DFT results

Ca3 In4 Sn1 [Cmcm, #63] was studied in r2SCAN meta-GGA, where its E_above_hull equals 48 meV/atom, its cohesion energy equals 2.97 eV/atom, its DOS at the Fermi level equals 0.36 per eV per atom, its bare electronic specific heat coefficient γ equals 6.80 mJ/(mol K²), its density equals 5.13 g/cc and its formation energy with SOC equals -0.589 eV/atom.

Cl2 Cs2 N2 O6 Pb1 [I4$_1$/amd, #141] was studied in r2SCAN meta-GGA, where its vibrational entropy S$_{vib}$ at T = 50 K equals 90 J/(mol K), its vibrational entropy S$_{vib}$ at T = 100 K equals 202 J/(mol K), its vibrational entropy S$_{vib}$ at T = 200 K equals 343 J/(mol K), its vibrational entropy S$_{vib}$ at T = 298 K equals 436 J/(mol K), its vibrational entropy S$_{vib}$ at T = 600 K equals 620 J/(mol K) and its vibrational entropy S$_{vib}$ at T = 1000 K equals 772 J/(mol K).

orthorhombic NdCrO$_3$ was studied in r²SCAN+U, where its heat capacity C$_v$ at 50 K equals 13.0 J/(mol K), its heat capacity C$_v$ at 100 K equals 36.5 J/(mol K), its heat capacity C$_v$ at 200 K equals 75.5 J/(mol K), its heat capacity C$_v$ at 298 K equals 96.0 J/(mol K), its heat capacity C$_v$ at 600 K equals 116.0 J/(mol K) and its heat capacity C$_v$ at 1000 K equals 121.5 J/(mol K).

A (110) film of WMoGe4 (about 9 Å thick, with Ta for the outermost Mo) was studied in PBEsol+DMFT, where its Sommerfeld coefficient γ equals 8.982 mJ/(mol K²).

TiTe [I41md] was studied in r2SCAN meta-GGA, where its E_above_hull equals 114 meV/atom, its cohesion energy equals 4.18 eV/atom, its DOS at the Fermi level equals 0.16 per eV per atom, its bare electronic specific heat coefficient γ equals 0.74 mJ/(mol K²), its density equals 6.87 g/cc and its formation energy with SOC equals -0.698 eV/atom.

ordered ZrVSi$_{0.5}$Ge$_{0.5}$ [I4mm, #107] was studied in PBEsol+DMFT, where its Sommerfeld coefficient γ equals 4.833 mJ/(mol K²).

Fe1 Pd2 Se2 [Ibam, #72] (-1.6% uniaxial strain along [010]) was studied in PBEsol+DMFT, where its Sommerfeld coefficient γ equals 8.405 mJ/(mol K²).

amorphous CaO–B$_2$O$_3$–Al$_2$O$_3$ (52.9 mol% CaO, 25.7 mol% B$_2$O$_3$, 21.3 mol% Al$_2$O$_3$) was studied in r²SCAN+rVV10 (remark: a learned potential made the glass), where its vibrational entropy at 300 K equals 1.94 k_B per atom and its zero-point energy (ZPE) equals 94.8 meV/atom.

Within r2SCAN meta-GGA, C3 Mg1 Zr4 [R$\bar{3}$m, #166] is found to have an E_above_hull of 16 meV/atom, a cohesion energy of 6.71 eV/atom, a DOS at the Fermi level of 0.30 per eV per atom, a bare electronic specific heat coefficient γ of 5.60 mJ/(mol K²) and a density of 5.50 g/cc.

Within a learned potential, harmonic, at constant volume, without any electrons' part, on a structure that the potential relaxed and DFT didn't, Ca1 Zn12 [I4/mmm, #139] is found to have a harmonic heat capacity at 298 K by a learned potential of 312 J/(mol K).

Rh3 Sm1 [P6$_3$/mmc, #194] was studied in r2SCAN meta-GGA, where its E_above_hull equals 0.0 meV/atom, its DOS at the Fermi level equals 0.82 per eV per atom, its bare electronic specific heat coefficient γ equals 7.72 mJ/(mol K²) and its density equals 10.93 g/cc.

Cu1 Ga1 Hg2 S4 [I$\bar{4}$, #82] was studied in GGA-PBEsol, where its lowest q = 0 optical phonon frequency ν$_{opt}$ (minus sign if imaginary) equals 36.64 cm-1, its mean linear expansion coefficient α at 300 K equals 5.992 10⁻⁶/K, its Grüneisen constant γ at 300 K equals 0.726, its isobaric heat capacity at 300 K equals 184.48 J/(mol K) and its S(298.15 K) equals 289.76 J/(mol K).

FeRh [R-3m] was studied in r2SCAN meta-GGA, where its E_above_hull equals 154 meV/atom, its cohesion energy equals 5.13 eV/atom, its DOS at the Fermi level equals 0.80 per eV per atom, its bare electronic specific heat coefficient γ equals 3.76 mJ/(mol K²) and its density equals 10.08 g/cc.

Zr4PdAu [Cmmm] was studied in r2SCAN meta-GGA, where its E_above_hull equals 10 meV/atom, its cohesion energy equals 5.51 eV/atom, its DOS at the Fermi level equals 0.53 per eV per atom, its bare electronic specific heat coefficient γ equals 7.44 mJ/(mol K²), its density equals 8.97 g/cc and its formation energy with SOC equals -0.477 eV/atom.

Cd1 Sn1 Yb1 [P$\bar{6}$2m, #189] was studied in r2SCAN meta-GGA, where its heat capacity C$_v$ at 50 K equals 44.4 J/(mol K), its heat capacity C$_v$ at 100 K equals 64.2 J/(mol K), its heat capacity C$_v$ at 200 K equals 72.0 J/(mol K), its heat capacity C$_v$ at 298 K equals 73.5 J/(mol K), its heat capacity C$_v$ at 600 K equals 74.4 J/(mol K) and its heat capacity C$_v$ at 1000 K equals 74.7 J/(mol K).

Within r2SCAN meta-GGA, Co2Pt3Cu [P4/mmm] is found to have an E_above_hull of 1 meV/atom, a cohesion energy of 5.22 eV/atom, a DOS at the Fermi level of 0.66 per eV per atom, a bare electronic specific heat coefficient γ of 9.42 mJ/(mol K²), a density of 15.86 g/cc and a formation energy with SOC of -0.145 eV/atom.